We ran HSE06 on B2 RuAl (uniaxial ε_[111] = -4.5%, ε_⊥ = 0) and found that its lowest Γ-point phonon frequency excluding acoustic modes (imaginary reported as negative) is 322.5 cm⁻¹.
When orthorhombic TaPt in Cmcm (+1.5% equibiaxial strain in (010)) is calculated with HSE06, the lowest Γ-point phonon frequency excluding acoustic modes (imaginary reported as negative) is 86.32 cm⁻¹.
We ran r²SCAN on tetragonal HfCuSi2 in P4/nmm (-1.2% equibiaxial strain in (001)) and found that its lowest Γ-point phonon frequency excluding acoustic modes (imaginary reported as negative) is 109.4 cm⁻¹.
We ran PBEsol on tetragonal HfIr2B2 in I4/mmm and found that its lowest Γ-point phonon frequency excluding acoustic modes (imaginary reported as negative) is 104.2 cm⁻¹.
We ran PBEsol on orthorhombic CdH2F4 in Fddd and found that its lowest Γ-point phonon frequency excluding acoustic modes (imaginary reported as negative) is 49.03 cm⁻¹, its ⟨ε_∞⟩ is 2.339 and its mean long-wavelength refractive index is 1.529.
When tetragonal GeSi3 in I-42d (-1.5% strain applied along the [100] axis) is calculated with PBEsol, the lowest Γ-point phonon frequency excluding acoustic modes (imaginary reported as negative) is 106.1 cm⁻¹.
When YLuSi2 in Amm2 is calculated with HSE06, the lowest Γ-point phonon frequency excluding acoustic modes (imaginary reported as negative) is 133.4 cm⁻¹.
We ran PET-OMAD-S (machine-learned potential) on tetragonal NbIr in P4/mmm and found that its lowest Γ-point phonon frequency excluding acoustic modes (imaginary reported as negative) is 148.9 cm⁻¹.
When anatase HfO2 in I41/amd (at 12 GPa) is calculated with r²SCAN, the lowest Γ-point phonon frequency excluding acoustic modes (imaginary reported as negative) is 123.6 cm⁻¹.
We ran PBEsol on NiIn6Bi2 in P-62m and found that its lowest Γ-point phonon frequency excluding acoustic modes (imaginary reported as negative) is 34.61 cm⁻¹.
When tetragonal Ag4CuAu3P4 in I-42m is calculated with MACE-MPA-0 (machine-learned potential), the lowest Γ-point phonon frequency excluding acoustic modes (imaginary reported as negative) is -25.48 cm⁻¹.
When tetragonal ScY4N5 in I4/m (same cell size and shape as ScIn4N5) is calculated with r²SCAN, the lowest Γ-point phonon frequency excluding acoustic modes (imaginary reported as negative) is 144.6 cm⁻¹.
When WNiCoCu in F-43m is calculated with MACE-MPA-0 (machine-learned potential), the lowest Γ-point phonon frequency excluding acoustic modes (imaginary reported as negative) is 158.1 cm⁻¹.
We ran SevenNet-0 (machine-learned potential) on V3Ta2WC6 in P4mm and found that its lowest Γ-point phonon frequency excluding acoustic modes (imaginary reported as negative) is 37.80 cm⁻¹.
We ran PET-MAD-S 1.6 (machine-learned potential) on rhombohedral CsTaCl6 in R-3 and found that its lowest Γ-point phonon frequency excluding acoustic modes (imaginary reported as negative) is 18.36 cm⁻¹.
We ran HSE06 on rhombohedral HfCuPd3Zn in R3m (same cell size and shape as HfMn3CuZn) and found that its lowest Γ-point phonon frequency excluding acoustic modes (imaginary reported as negative) is -128.8 cm⁻¹.